Computed values

According to r2SCAN, CaCuIn₄ (No. 63) has an interband ε_2 at 3 eV of 12 and an interband ε_2 at 5 eV of 3.8. According to r2SCAN, Ca₂RhIn₈ (No. 123) has an interband ε_2 at 3 eV of 7.7 and an interband ε_2 at 5 eV of 5.1. At the r2SCAN level, Y₂Cu₂Se (No. 166) shows an interband ε_2 at 0.5 eV of 52, an interband ε_2 at 0.75 eV of 35, an interband ε_2 at 1 eV of 36, an interband ε_2 at 1.25 eV of 18, an interband ε_2 at 1.5 eV of 12 and an interband ε_2 at 2 eV of 4.2. At the r2SCAN level, AcCu₂GeSi (No. 107) shows an interband ε_2 at 3 eV of 14 and an interband ε_2 at 5 eV of 9.1.